hexagonal Ti<sub>6</sub>MnSe<sub>2</sub> (P-62m) was studied in r2SCAN, where its average QTAIM atomic volume of Ti equals 12.4 Å³, its average QTAIM atomic volume of Mn equals 21.3 Å³ and its average QTAIM atomic volume of Se equals 22.8 Å³.

kagome iron monostannide was studied in r2SCAN, where its average QTAIM atomic volume of Fe equals 13.2 Å³ and its average QTAIM atomic volume of Sn equals 23.5 Å³.

triclinic C<sub>18</sub>H<sub>20</sub>N<sub>6</sub>O<sub>6</sub> (P-1) was studied in r2SCAN+rVV10, where its average QTAIM atomic volume of C equals 9.9 Å³, its average QTAIM atomic volume of H equals 5.2 Å³, its average QTAIM atomic volume of O equals 16.9 Å³ and its average QTAIM atomic volume of N equals 10.8 Å³.

monoclinic TaVSe<sub>4</sub> (C2/m) was studied in r2SCAN+rVV10, where its average QTAIM atomic volume of Ta equals 13.1 Å³, its average QTAIM atomic volume of V equals 10.1 Å³ and its average QTAIM atomic volume of Se equals 27.0 Å³.

FrYbCdTe3 (Cmcm) was studied in r2SCAN+rVV10, where its average QTAIM atomic volume of Fr equals 43.8 Å³, its average QTAIM atomic volume of Yb equals 16.9 Å³, its average QTAIM atomic volume of Cd equals 22.3 Å³ and its average QTAIM atomic volume of Te equals 47.1 Å³.

Within r2SCAN, orthorhombic YPdAl<sub>4</sub> (Cmcm) is found to have an average QTAIM atomic volume of Y of 16.2 Å³, an average QTAIM atomic volume of Pd of 32.1 Å³ and an average QTAIM atomic volume of Al of 15.3 Å³.

Within r2SCAN+rVV10, K3AlBi2 (Ibam) is found to have an average QTAIM atomic volume of K of 26.8 Å³, an average QTAIM atomic volume of Al of 14.6 Å³ and an average QTAIM atomic volume of Bi of 68.5 Å³.

Within r2SCAN+U, MgCrSi2O6 (Pbca) is found to have an average QTAIM atomic volume of Mg of 4.6 Å³, an average QTAIM atomic volume of Cr of 11.1 Å³, an average QTAIM atomic volume of Si of 2.8 Å³ and an average QTAIM atomic volume of O of 14.5 Å³.

Within r2SCAN+rVV10, monoclinic sodium hexabromoplatinate(IV) (P2<sub>1</sub>/c) is found to have an average QTAIM atomic volume of Na of 10.0 Å³, an average QTAIM atomic volume of Pt of 16.1 Å³ and an average QTAIM atomic volume of Br of 33.8 Å³.

Within r2SCAN+rVV10, KPaPd2Sb2 (P-3m1) is found to have an average QTAIM atomic volume of K of 22.1 Å³, an average QTAIM atomic volume of Pa of 21.1 Å³, an average QTAIM atomic volume of Pd of 23.8 Å³ and an average QTAIM atomic volume of Sb of 32.9 Å³.

tetragonal YSc<sub>5</sub>Mg<sub>4</sub> (P4/mmm) was studied in r2SCAN, where its average QTAIM atomic volume of Y equals 25.7 Å³, its average QTAIM atomic volume of Sc equals 21.0 Å³ and its average QTAIM atomic volume of Mg equals 28.1 Å³.

Within r2SCAN, tetragonal Ca<sub>5</sub>InSn<sub>4</sub> (P4/mmm) is found to have an average QTAIM atomic volume of Ca of 15.3 Å³, an average QTAIM atomic volume of In of 40.5 Å³ and an average QTAIM atomic volume of Sn of 39.9 Å³.

tetragonal MgCoP (P4/nmm) was studied in r2SCAN, where its average QTAIM atomic volume of Mg equals 5.8 Å³, its average QTAIM atomic volume of Co equals 11.9 Å³ and its average QTAIM atomic volume of P equals 23.7 Å³.

Within r2SCAN, hexagonal Rb<sub>3</sub>IF<sub>8</sub> (P6<sub>3</sub>mc) is found to have an average QTAIM atomic volume of Rb of 25.5 Å³, an average QTAIM atomic volume of I of 11.8 Å³ and an average QTAIM atomic volume of F of 16.1 Å³.

tetragonal Mg<sub>2</sub>Pt<sub>4</sub>ZnSi<sub>3</sub> (P-4m2) was studied in r2SCAN, where its average QTAIM atomic volume of Mg equals 6.4 Å³, its average QTAIM atomic volume of Pt equals 25.2 Å³, its average QTAIM atomic volume of Zn equals 12.0 Å³ and its average QTAIM atomic volume of Si equals 12.8 Å³.

rhombohedral Y<sub>3</sub>Ni<sub>2</sub> (R-3) was studied in r2SCAN, where its average QTAIM atomic volume of Y equals 19.5 Å³ and its average QTAIM atomic volume of Ni equals 26.6 Å³.

Within r2SCAN, tetragonal CaScAu<sub>2</sub> (P4/mmm) is found to have an average QTAIM atomic volume of Ca of 12.5 Å³, an average QTAIM atomic volume of Sc of 11.9 Å³ and an average QTAIM atomic volume of Au of 29.8 Å³.

tetragonal Sr<sub>2</sub>Zn<sub>7</sub>In (P-4m2) was studied in r2SCAN, where its average QTAIM atomic volume of Sr equals 19.6 Å³, its average QTAIM atomic volume of Zn equals 20.6 Å³ and its average QTAIM atomic volume of In equals 25.5 Å³.

trigonal BiFeIrO<sub>6</sub> (P-31c) was studied in r2SCAN+U, where its average QTAIM atomic volume of Bi equals 14.0 Å³, its average QTAIM atomic volume of Fe equals 8.4 Å³, its average QTAIM atomic volume of Ir equals 11.4 Å³ and its average QTAIM atomic volume of O equals 11.8 Å³.

Within r2SCAN, tetragonal YNi<sub>2</sub>As<sub>2</sub> (P4/nmm) is found to have an average QTAIM atomic volume of Y of 15.0 Å³, an average QTAIM atomic volume of Ni of 13.2 Å³ and an average QTAIM atomic volume of As of 19.0 Å³.

Within r2SCAN+rVV10, the Rb-Al-Bi compound Rb₃AlBi₂ (Ibam) is found to have an average QTAIM atomic volume of Rb of 34.5 Å³, an average QTAIM atomic volume of Al of 15.0 Å³ and an average QTAIM atomic volume of Bi of 65.6 Å³.

orthorhombic Ag<sub>3</sub>CrO<sub>6</sub> (Cmc2<sub>1</sub>) was studied in r2SCAN, where its average QTAIM atomic volume of Ag equals 16.3 Å³, its average QTAIM atomic volume of Cr equals 7.1 Å³ and its average QTAIM atomic volume of O equals 13.6 Å³.

tetragonal KHgAsO<sub>4</sub> (I-4) was studied in r2SCAN, where its average QTAIM atomic volume of K equals 20.6 Å³, its average QTAIM atomic volume of Hg equals 23.9 Å³, its average QTAIM atomic volume of As equals 8.2 Å³ and its average QTAIM atomic volume of O equals 18.0 Å³.

C7H5N4Tl (C2/c) was studied in r2SCAN+rVV10, where its average QTAIM atomic volume of Tl equals 29.2 Å³, its average QTAIM atomic volume of C equals 10.5 Å³, its average QTAIM atomic volume of N equals 13.0 Å³ and its average QTAIM atomic volume of H equals 6.9 Å³.